DFT results

BaNiSe2O6 (Pnma) by r²SCAN+U -> energy above hull (E_hull) 0.0 meV atom⁻¹, mass per unit volume 5.05 g/cm3
AgTeBr (P21/m) by r²SCAN+rVV10 -> energy above hull (E_hull) 29 meV atom⁻¹, cohesive energy 2.65 eV atom⁻¹, mass per unit volume 6.07 g/cm3, ΔEf with SOC -0.262 eV atom⁻¹
C10H8Cl4N2Zn (P-1) by r²SCAN+rVV10 -> energy above hull (E_hull) 294 meV atom⁻¹, cohesive energy 4.71 eV atom⁻¹, mass per unit volume 1.90 g/cm3
Li6CaI8 (Fm-3m) by r²SCAN+rVV10 -> energy above hull (E_hull) 8 meV atom⁻¹, cohesive energy 3.03 eV atom⁻¹, mass per unit volume 4.16 g/cm3, ΔEf with SOC -1.439 eV atom⁻¹
PdLa5Se8 (I-4) by r²SCAN+rVV10 -> energy above hull (E_hull) 88 meV atom⁻¹, cohesive energy 5.42 eV atom⁻¹, mass per unit volume 6.53 g/cm3
danburite (CaSi2B2O8) by DFT (r2SCAN) -> energy above hull (E_hull) 0.0 meV atom⁻¹, cohesive energy 6.57 eV atom⁻¹, mass per unit volume 2.99 g/cm3; vs expt.: density = 3 g/cm³ (danburite, single crystal)
Co2CaBaF8 (P-1) by r²SCAN+U -> energy above hull (E_hull) 82 meV atom⁻¹, mass per unit volume 4.20 g/cm3
Mg3YP3 (P63/mmc) by DFT (r2SCAN) -> energy above hull (E_hull) 52 meV atom⁻¹, cohesive energy 3.84 eV atom⁻¹, mass per unit volume 2.73 g/cm3